First-principles data

Task: estimate the PET-MAD-S 1.6 (machine-learned potential) result for ScAg$_{2}$Al (space group No. 225).
Answer: cell volume V 282.7 Å³ and number of formula units Z 4

Task: estimate the SevenNet-0 (machine-learned potential) result for FeNi$_{5}$Pt (space group No. 44).
Answer: unit cell volume 164.1 Å³, number of atoms in the cell 14 and volume per atom 11.72 Å³

Q: What does HSE06 give for LiBaPO4 (space group P63)?
A: The volume of the unit cell is 197.8 Å³ and the number of atoms in the cell is 14.

Q: What does PBEsol give for In$_{2}$PBi (space group No. 122)?
A: The unit cell volume (16 atoms) is 494.7 Å³.